NiPt₄Fe₅ (Pmmm, orthorhombic) by r²SCAN → electronic DOS in a window of about ±0.2 eV centered on the Fermi energy 0.593 states/eV per atom, near-E_F spin polarization -56.60 %, largest single-site spin moment (m_max) 3.302 μB
Al₅Co₄Pt (P4/m, tetragonal) by r2SCAN+SOC → electronic DOS in a window of about ±0.2 eV centered on the Fermi energy 0.341 states/eV per atom, largest single-site spin moment (m_max) 0.634 μB, largest single-atom μ_orb (magnitude) 0.017 μB